{"compound": "Ba1 Pd1 Tl3", "space_group": "#107", "method": "r2SCAN", "average volume per atom [Å³/atom]": 29}
{"compound": "Gd4SiS3", "space_group": "I4/mmm", "method": "r2SCAN", "average volume per atom [Å³/atom]": 23}